{"compound": "Na2InUBr8", "space_group": "P2/m, no. 10", "method": "r2SCAN+U", "dNN(In–Br) [Å]": 2.63, "dNN(U–Br) [Å]": 2.86, "dNN(Na–Br) [Å]": 2.89}
{"compound": "Hf3Ge2P", "space_group": "Immm, no. 71", "method": "DFT-r2SCAN", "dNN(Hf–P) [Å]": 2.63, "dNN(Hf–Ge) [Å]": 2.68}
{"compound": "LaPdBeN", "space_group": "P4/nmm", "method": "DFT-r2SCAN", "dNN(Be–N) [Å]": 1.60, "dNN(Pd–Be) [Å]": 2.33, "dNN(La–N) [Å]": 2.43}
{"compound": "ordered Mg0.25Zn0.75S", "space_group": "Pm, no. 6", "method": "DFT-r2SCAN", "dNN(Zn–S) [Å]": 2.32, "dNN(Mg–S) [Å]": 2.41}
{"compound": "La2Rh3Ga2", "space_group": "Cmcm, no. 63", "method": "DFT-r2SCAN", "dNN(Rh–Rh) [Å]": 2.53, "dNN(Rh–Ga) [Å]": 2.55, "dNN(La–Rh) [Å]": 2.87}
{"compound": "ordered HgSe0.5S0.5", "space_group": "P3m1, no. 156", "method": "r2SCAN+rVV10", "dNN(Hg–S) [Å]": 2.55, "dNN(Hg–Se) [Å]": 2.64}
{"compound": "U2PuN3", "space_group": "Immm", "method": "DFT-r2SCAN", "dNN(U–N) [Å]": 2.40, "dNN(Pu–N) [Å]": 2.46}
{"compound": "K3Y2BiS6", "space_group": "C2/m, no. 12", "method": "r2SCAN+rVV10", "dNN(Y–S) [Å]": 2.76, "dNN(Bi–S) [Å]": 2.83, "dNN(K–S) [Å]": 3.13}
{"compound": "La2YPd4Sn3", "space_group": "P-4m2, no. 115", "method": "DFT-r2SCAN", "dNN(Pd–Sn) [Å]": 2.60, "dNN(Y–Pd) [Å]": 2.80, "dNN(La–Pd) [Å]": 3.38}
{"compound": "ZrTaC2", "space_group": "R-3m, no. 166", "method": "DFT-r2SCAN", "dNN(Ta–C) [Å]": 2.25, "dNN(Zr–C) [Å]": 2.33}
{"compound": "Ca6ZrS8", "space_group": "Fm-3m, no. 225", "method": "DFT-r2SCAN", "dNN(Zr–S) [Å]": 2.60, "dNN(Ca–S) [Å]": 2.83}
{"compound": "ScP5", "space_group": "P21/m, no. 11", "method": "DFT-r2SCAN", "dNN(P–P) [Å]": 2.17, "dNN(Sc–P) [Å]": 2.78}